First-principles data

[r2SCAN+D4] monoclinic VTe2I2 (No. 12): energy of exfoliation = 12.2 meV Å⁻²
[r2SCAN+rVV10] rhombohedral La4Se3 (No. 166): energy of exfoliation = 90.8 meV Å⁻², E_exf = 200 meV/atom, exfoliation energy relative to a lower-energy bulk stacking = 97.7 meV Å⁻², monolayer DOS at E_F = 0.41 per eV per atom, work function of the layer = 3.13 eV
[r2SCAN+rVV10] CoPtS4 (P2/m): energy of exfoliation = 46.9 meV Å⁻², E_exf = 161 meV/atom, monolayer DOS at E_F = 0.78 per eV per atom, work function of the layer = 6.34 eV
[r2SCAN+rVV10] HfP2Se6 (R3): energy of exfoliation = 15.2 meV Å⁻², E_exf = 61 meV/atom, single-layer ionisation potential = 6.29 eV
[r2SCAN+rVV10] rhombohedral Mn2Te2S (No. 166): energy of exfoliation = 20.9 meV Å⁻², E_exf = 50 meV/atom, exfoliation energy relative to a lower-energy bulk stacking = 22.6 meV Å⁻², monolayer DOS at E_F = 0.29 per eV per atom, work function of the layer = 5.07 eV
[r2SCAN+rVV10] monoclinic SiTe2 (No. 14): energy of exfoliation = 17.9 meV Å⁻², E_exf = 92 meV/atom, single-layer ionisation potential = 5.41 eV
[r2SCAN+U+rVV10] Mn7As10O18Cl8 (P-1): energy of exfoliation = 15.7 meV Å⁻²
[r2SCAN+rVV10] monoclinic Mg3(PO4)2·8H2O (No. 12): energy of exfoliation = 38.5 meV Å⁻², E_exf = 46 meV/atom, exfoliation energy without layer relaxation = 61.2 meV Å⁻², single-layer ionisation potential = 6.61 eV